DFT results

revPBE+D3 run on TmPt3 (Pm-3m) (remark: 4f moments left out) finished: magnetic moment = 0.00 μB/formula unit
BEEF-vdW run on RhCo4Ga5 (P4/mmm, No. 123) (remark: other calculations of this phase find no net moment) finished: net moment per formula unit = 0.85 μB